{"formula": "Hf2NiAsP", "sg": "P63/mmc", "xc": "DFT (r2SCAN)", "shear modulus G [GPa]": 85.3, "E-modulus [GPa]": 219, "Poisson's ratio ν": 0.28, "calculated density [g/cc]": 10.7, "bulk modulus B [GPa]": 164, "universal anisotropy index A^U": 0.42}
{"formula": "Ca4MgAg", "sg": "F-43m", "xc": "DFT (r2SCAN)", "shear modulus G [GPa]": 11.5, "E-modulus [GPa]": 30.1, "Poisson's ratio ν": 0.31, "calculated density [g/cc]": 2.41, "bulk modulus B [GPa]": 26.2, "universal anisotropy index A^U": 0.03}